Computed values

tetragonal FeSr2O2F2 (I4/mmm, #139) by r2SCAN → electronic density of states near the Fermi level (within about 0.2 eV) 0.093 states/eV per atom, electron spin polarization in an energy window around EF -42.98 %, maximum local spin moment 3.358 Bohr magnetons